cubic Cs₂TlBiI₆ (Fm3̄m) by DFT (r2SCAN) => net magnetic moment 0.00 μB/formula unit
tetragonal Mn₂Cu₃Be₃ (I4/mmm) by DFT (r2SCAN) => magnetic moment 0.00 μB per formula unit
orthorhombic LaICl₂ (Cmcm) by DFT (r2SCAN) => total spin moment 0.00 μB per formula unit
hexagonal HfTa₂B₆ (P6₃/mmc) by DFT (r2SCAN) => M_tot per f.u. 0.00 μ_B
orthorhombic Fe₂CoSn₃ (Cmmm) by DFT (r2SCAN) => total magnetic moment per formula unit 6.65 μB
hexagonal Ba₃Sr₃AuIn₂ (P6̄2m) by DFT (r2SCAN) => total magnetic moment 1.9 μB per formula unit
CaLa2S2F4 (I4/mmm) by DFT (r2SCAN) => magnetic moment 0.00 μB/formula unit
CaRe8Ru47 (P-6m2) by DFT (r2SCAN) => total magnetic moment 0.00 μB/formula unit
Ca2In (Pnma) by DFT-PBE => magnetic moment 0.00 μB/formula unit
hexagonal Ca₂Ir₃Al (P6₃/mmc) by DFT (r2SCAN) => net magnetic moment 0.00 μB per formula unit
orthorhombic Ho₂Pt (Pnma) by DFT (r2SCAN) (remark: 4f moments left out) => net magnetic moment 0.00 μB per formula unit
TaVSiO7 (P213) by DFT (r2SCAN) => M_tot per f.u. 0.00 μ_B
Cu2CoTeO6 (C2/c) by r²SCAN+U => magnetic moment per formula unit 1.0 μB
orthorhombic AgBiSCl₂ (Cmcm) by r²SCAN+rVV10 => total magnetic moment 0.00 μB/formula unit
cubic LaGaGe (P2₁3) by DFT (r2SCAN) => magnetic moment per formula unit 0.00 μB
rhombohedral Mg₆CrNi₃O₁₂ (R32) by PBE+U (remark: another spin order may be lower) => total spin moment 2.00 μB per formula unit